Simulation summary

HSE06 gives Cs2PdBr2F4 (space group I4/mmm, tetragonal) a calculated band gap of 1.62 eV.
HSE06 gives PbAsO2Cl (space group P212121, orthorhombic) a calculated least direct gap of 4.48 eV, a calculated band gap with spin-orbit coupling of 3.93 eV and a calculated least direct gap with spin-orbit coupling of 3.93 eV.
MACE-MPA-0 (machine-learned potential) predicts that Na2CdSTe (space group P3m1, trigonal) (remark: without LO-TO splitting) has a highest zone-center phonon of 229 cm-1.
HSE12s predicts that Li2MgZnAs2 (space group P-4m2, tetragonal) has a lowest optical phonon at the zone centre (negative if imaginary) of 107.6 cm⁻¹.
DD-RSH-CAM gives Ta2SnO6 (space group C2/m, monoclinic) a calculated smallest direct gap of 4.171 eV.
r2SCAN shifted to the HSE06 gap predicts that K2Np3VO12 (space group C2/m, monoclinic) has a calculated onset above band gap of 0.06 eV, an onset of direct absorption at 10 per μm of 4.39 eV, a direct absorption at 589 nm of 0.00 per μm and an efficiency of an ideal solar cell 0.5 μm thick by direct absorption of 7.1 %.
r2SCAN gives AgPd2(PO4)2 (space group Fddd, orthorhombic) a mean on site force constant (Ag) of 104 N/m, a mean on site force constant (Pd) of 340 N/m, a mean on site force constant (P) of 857 N/m and a mean on site force constant (O) of 325 N/m.
r2SCAN predicts that Mn2Co3Si (space group Cmmm) has a density of 7.82 g/cm³, an energy above competing phases of 59 meV/atom, a cohesive energy of 4.53 eV/atom and a states at Fermi level of 0.41 per eV per atom.
GFN1-xTB (tight binding) gives Ti2SnPtS8 (space group P2/m) (+1% biaxial strain in the (001) plane, other dimensions held) (remark: doubtful: it relaxed to a cell whose proportions differ from the given one's by over 8%) a density of states within about 0.4 eV of the Fermi level of 0.591 states/eV per atom, an energy relative to the unstrained cell of 1.586 meV/atom and a mean in-plane stress, positive in tension of 1.456 GPa.
r2SCAN+rVV10 with HSE06 band edges predicts that rhombohedral Al2O3(0001)/PbTe(111) has a valence offset (film less substrate) of -2.31 eV.
r2SCAN gives FeIr8 (space group I4/mmm) a bulk modulus of 344 GPa.
r2SCAN+U predicts that MnO(OH) (space group Pnma) (at 300 K) has a frequency below which heat is carried (50%) of 102 cm-1 and a frequency below which heat is carried (90%) of 240 cm-1.
r2SCAN+rVV10 predicts that amorphous Ge13Se56S31 (remark: a learned potential made the glass; its conductivities tend to be high) has a Cahill-Pohl minimum thermal conductivity at 300 K of 0.24 W/(m K), a Cahill-Pohl minimum thermal conductivity at high temperature of 0.24 W/(m K), a longitudinal speed of sound of 2.04 km/s and a transverse speed of sound of 1.03 km/s.
rev-vdW-DF2 gives delta-AuSn (space group P63/mmc, hexagonal) a density of 11.20 g/cm³, an energy above competing phases of -35 meV/atom and a states at Fermi level of 0.34 per eV per atom. Experiment gives it a density of 11.833 g/cm³ (287.8 K, specific gravity of alloy at this composition).
r2SCAN predicts that Cu3VSe2S2 (space group Cmm2, orthorhombic) has an electrons per atom (filled shells, S 3p) of 4.7 and a band centre from the valence band top (filled shells, S 3p) of -4.02 eV.
AM05 predicts that Ta2PdAuAl2 (space group C2/m) has a formation energy of -0.38 eV/atom.